r2SCAN+U predicts that NiMnSb2O6 (space group C2/c) has an energy of formation of -1.45 eV/atom.